{"formula": "CuPdTe4", "sg": "No. 10", "xc": "r2SCAN+rVV10", "states at the Fermi level [per eV per atom]": 0.56}
{"formula": "Y4ZnN3", "sg": "P63/mmc", "xc": "DFT (r2SCAN)", "states at the Fermi level [per eV per atom]": 0.28}
{"formula": "LaPd2Al3", "sg": "No. 191", "xc": "DFT (r2SCAN)", "states at the Fermi level [per eV per atom]": 0.42}
{"formula": "Mg2PtGa3", "sg": "No. 194", "xc": "DFT (r2SCAN)", "states at the Fermi level [per eV per atom]": 0.21}